Simulation summary

r2SCAN gives BaSrAs2 in P-6m2, #187 a volume of the conventional unit cell of 135.7 Å³, a number of formula units Z of 1 and a volume per atom of 33.93 Å³.
r2SCAN gives W9C in C2/m, #12 a conventional cell volume (Z = 16) of 2371 Å³.
r2SCAN+rVV10 predicts that Rb2LiDyBr6 in Fm-3m, #225 has a unit cell volume of 1277 Å³ and a number of atoms in the cell of 40.
r2SCAN predicts that RbK2LaBr6 in R3, #146 has a unit-cell volume (hexagonal axes) of 1253 Å³ and a number of formula units Z of 3.
r2SCAN+rVV10 gives ScCoNi3As4 in Pm, #6 a cell volume V of 787.9 Å³, a number of formula units Z of 6 and a volume per atom of 14.59 Å³.
PBEsol gives monoclinic NaSbS2 in C2/c, #15 a unit cell volume (Z = 4) of 368.7 Å³.
r2SCAN+rVV10 gives K2SeBr6 in Fm-3m, #225 a unit-cell volume of 1111 Å³ and a number of formula units Z of 4.
r2SCAN gives PbCdSn2Te4 in Pmmm a cell volume V of 254.5 Å³, a number of atoms in the cell of 8 and a volume per atom of 31.81 Å³.
r2SCAN predicts that monoclinic GaAlO3 has a unit-cell volume (20 atoms) of 200.2 Å³.
MACE-MPA-0+D3(BJ) (machine-learned potential) gives Cs2BaSn2Te4 in C2/m a unit-cell volume of 740.5 Å³ and a number of formula units Z of 2.
r2SCAN gives GdFeB4 in Pbam a cell volume of 234.2 Å³ and a number of atoms in the cell of 24.
optB88-vdW predicts that rock-salt BN has a cell volume V (Z = 4) of 43.93 Å³ and a volume per atom of 5.492 Å³.